DFT results

## GeSi8C [R3m]
r²SCAN+rVV10 results
unit-cell volume (hexagonal axes, Z = 3): 549.9 Å³

## Ti₂CrH₆ [Fm3̄m]
r2SCAN meta-GGA results
unit-cell volume: 241.2 Å³
number of atoms in the cell: 36

## LaRhAgGa2 [P4/nmm]
DFT (PBEsol) results
unit-cell volume: 195.0 Å³
number of atoms in the cell: 10

## columbite-type NiV₂O₆
HSE06 hybrid DFT results
unit-cell volume: 353.2 Å³
number of formula units Z: 4

## Rh₃AgB₄ [Pmm2]
PET-OMAD-S (machine-learned potential) results
remark: doubtful: it relaxed to a cell whose proportions differ from the given one's by over 8%
unit-cell volume (8 atoms): 82.65 Å³
volume per atom: 10.33 Å³

## Sr₂NbO₄ [I4/mmm]
r2SCAN meta-GGA results
unit-cell volume (Z = 2): 204.4 Å³

## PbCdS₂ [P3m1]
DFT (PBEsol) results
unit-cell volume (Z = 1): 115.7 Å³

## FrHPo [Amm2]
HISS results
unit-cell volume (Z = 4): 463.2 Å³
volume per atom: 38.60 Å³

## Ti₄Mn₂BeOs [P4/mmm]
PET-OMat-S (machine-learned potential) results
unit-cell volume: 108.9 Å³
number of atoms in the cell: 8
volume per atom: 13.62 Å³

## Sn₂ZrTiO₆ [Fm3̄m]
SevenNet-0 (machine-learned potential) results
unit-cell volume (40 atoms): 538.9 Å³

## HfZn₂Ga [F222]
HSE06 hybrid DFT results
unit-cell volume: 273.2 Å³
number of formula units Z: 4
volume per atom: 17.07 Å³

## ScZr₂N [Cmmm]
r2SCAN meta-GGA results
unit-cell volume: 146.2 Å³
number of formula units Z: 2
volume per atom: 18.28 Å³

## KNaSi₈ [P2/m]
r²SCAN+rVV10 results
unit-cell volume: 478.8 Å³
number of formula units Z: 2

## Mg2HgZnS4 [R3m]
vdW-DF2 results
unit-cell volume (hexagonal axes, 24 atoms): 581.9 Å³
volume per atom: 24.25 Å³

## Sc₂Au₄ZnGa [R3̄m]
PET-OMat-S (machine-learned potential) results
unit-cell volume (hexagonal axes): 431.5 Å³
number of formula units Z: 3

## Cu₂InAlO₄ [P3̄m1]
MACE-MPA-0+D3(BJ) (machine-learned potential) results
unit-cell volume: 95.58 Å³
number of formula units Z: 1

## wurtzite ZnTe [P63mc]
DFT (PBEsol) results
unit-cell volume (Z = 2): 112.0 Å³
volume per atom: 27.99 Å³

## Pb2CdSnTe4 [R3m]
PET-MAD-S 1.6 (machine-learned potential) results
unit-cell volume (hexagonal axes, 24 atoms): 783.7 Å³
volume per atom: 32.65 Å³

## MgTaInC [P6̄m2]
SevenNet-l3i5 (machine-learned potential) results
unit-cell volume (8 atoms): 134.0 Å³

## Co₂ZnGa₄Ge [P2]
r²SCAN+rVV10 results
unit-cell volume (Z = 2): 239.4 Å³

## AlGaSb2 [P-4m2]
SCAN results
unit-cell volume (4 atoms): 115.0 Å³

## TaWMo₂ [Cmmm]
HISS results
unit-cell volume: 128.0 Å³
number of formula units Z: 2
volume per atom: 16.00 Å³

## ordered Cd₀.₈Mg₀.₂Se [I4̄m2]
PET-MAD-S 1.6 (machine-learned potential) results
unit-cell volume: 565.9 Å³
number of atoms in the cell: 20
volume per atom: 28.30 Å³

## hexagonal diamond Si [P63/mmc]
PET-MAD-S 1.6 (machine-learned potential) results
unit-cell volume: 80.84 Å³
number of atoms in the cell: 4